DFT results

At the HSE06 level, AuAlSiSe4 (I-4) shows a unit cell volume of 340.3 Å³, a number of formula units Z of 2 and a volume per atom of 24.31 Å³. At the MACE-MPA-0 (machine-learned potential) level, Mo2Ti (#227) shows a unit cell volume of 400.4 Å³ and a number of formula units Z of 8. According to HSE06, MgS2Zn (#160) has a unit cell volume (hexagonal axes) of 256.3 Å³ and a number of formula units Z of 3. At the PBEsol level, TiW2 (#63) shows a unit cell volume of 187.0 Å³ and a number of formula units Z of 4.